Calculated properties

compound	space group	system	experiment	method	remark	result
VPt	P4/mmm	-	-	hybrid DFT (HSE06)	-	N(E) within ~0.2 eV of E_F 0.338 states/eV per atom; mean magnitude of the group velocity on the Fermi surface 8.868 10⁵ m/s
tetragonal ScTiPd4Al2	P4/mmm, tetragonal	-	-	DFT (r2SCAN)	-	number of 3d electrons per scandium atom in filled states 1.7; Sc 3d-band center vs. E_F (occupied states) -2.84 eV; number of 3d electrons per titanium atom in filled states 2.7; Ti 3d-band center vs. E_F (occupied states) -2.36 eV; number of 4d electrons per palladium atom in filled states 9.3; Pd 4d-band center vs. E_F (occupied states) -3.84 eV
orthorhombic La2ThS5	Pnma, orthorhombic	T = 600 K	-	DFT (r2SCAN)	-	median free path of the heat carriers 21 nm; median group speed of heat-conducting phonon modes 2.3 km/s; median lifetime of heat-carrying phonons 7.3 ps
trigonal BaZnAsO	P-3m1, trigonal	-	-	DFT (r2SCAN)	-	electric field gradient V_zz at O 5.52 ×10²¹ V/m²; asymmetry parameter of the electric field gradient at O 0.00; abs(C_Q) for O 3.41 MHz; position of the highest-frequency peak in the oxygen NQR spectrum 1.02 MHz
tetragonal Nb2CoCu	I4/mmm, tetragonal	-	-	DFT (PBEsol)	-	N(E) within ~0.2 eV of E_F 0.892 states/eV per atom
orthorhombic Hf6Fe5Cu	Immm, orthorhombic	-	-	PBEsol+DMFT at 600 K with a fixed double counting, paramagnetic	-	PM-state E_gap (DMFT) 0.0 eV; mass enhancement m*/m from DFT+DMFT 1.24; Sommerfeld coefficient γ per formula unit from DMFT 14.4 mJ/(mol K²); equal-time local moment from DMFT 1.68 μB; DMFT persistent local moment 0.22 μB
orthorhombic Ni2RhS4	Imma, orthorhombic	-	-	DFT (r2SCAN)	-	G-modulus 47.9 GPa; Young modulus 123 GPa; Poisson's ratio (μ) 0.28; mass density 5.32 g/cc; inverse volume compressibility 95.1 GPa
amorphous Si65Al23Ba12 oxynitride with 19% N	-	-	-	r2SCAN+rVV10	a learned potential made the glass; this method failed its lab check; its conductivities tend to be low	thermal conductivity (Allen-Feldman, 100 K) 0.403 W/mK; thermal conductivity (Allen-Feldman, 150 K) 0.587 W/mK; thermal conductivity (Allen-Feldman, 200 K) 0.719 W/mK; thermal conductivity (Allen-Feldman, 250 K) 0.814 W/mK; thermal conductivity (Allen-Feldman, 400 K) 0.982 W/mK; thermal conductivity (Allen-Feldman, 500 K) 1.04 W/mK
tetragonal V4CrCN4	I4mm, tetragonal	constrained to the Ti4CrCN4 lattice	-	PBEsol+DMFT	-	largest screened d-shell local moment in the paramagnetic phase 2.383 μB; maximum equal-time d-shell moment 2.771 μB
Zr6Ga3C2N	C2/m	-	-	DFT (r2SCAN)	-	single-crystal elastic constant C44 92.0 GPa; single-crystal elastic constant C55 90.6 GPa; single-crystal elastic constant C66 105 GPa; single-crystal elastic constant C15 -39.8 GPa; single-crystal elastic constant C25 40.2 GPa; single-crystal elastic constant C35 0.5 GPa
(201)-oriented orthorhombic Ca3Si2O7 surface	Ima2, orthorhombic	-	-	DFT (r2SCAN)	may be polar	surface energy per unit area 1.35 J/m2
In2S3	C2/m	-	In2S3 (I41/amd): electronic permittivity 6.5; In2S3 (γ, P-3m1): refractive index 3.06 (300 K, As-doped)	r2SCAN shifted to the HSE06 gap	-	static refractive index n(0) 2.64; electronic contribution to the dielectric constant 6.95; real refractive index (589 nm) 2.92; Δn (long-wavelength limit) 0.058; birefringence Δn at 589 nm 0.076; photon energy hν at the 1 per micron onset of direct absorption 2.00 eV
Mg4Mo2O9	C2/c	-	-	r2SCAN+U	-	magnetization M 0.13 Bohr magnetons per atom
orthorhombic TlBi2CuS4	Cmcm, orthorhombic	-	-	r2SCAN+rVV10	-	average Bader volume of Tl 29.2 Å³; average Bader volume of Bi 21.6 Å³; average Bader volume of Cu 13.4 Å³; average Bader volume of S 26.7 Å³
trigonal Sr2CaO3	P-3m1, trigonal	hole transport	-	r2SCAN + spin-orbit coupling	-	Seebeck coefficient S at T = 900 K and doping concentration 1e+18 cm⁻³ 861 μV K⁻¹; Seebeck coefficient S at T = 900 K and doping concentration 1e+19 cm⁻³ 662 μV K⁻¹; Seebeck coefficient S at T = 900 K and doping concentration 1e+20 cm⁻³ 465 μV K⁻¹; Seebeck coefficient S at T = 900 K and doping concentration 1e+21 cm⁻³ 271 μV K⁻¹
hcp Hf	P63/mmc	-	-	DFT (r2SCAN)	-	rms atomic displacement of hafnium per Cartesian direction at 0 K 0.031 Å